{"compound": "BNi2O6V", "space_group": "Pnma", "method": "r2SCAN+U", "average Bader volume of Ni [Å3]": 8.5, "average Bader volume of V [Å3]": 6.5, "average Bader volume of B [Å3]": 1.2, "average Bader volume of O [Å3]": 11.1}
{"compound": "YAlO3", "space_group": "Cmcm", "method": "r2SCAN", "remark": "has imaginary modes", "high-frequency edge of the phonon DOS [cm-1]": 953}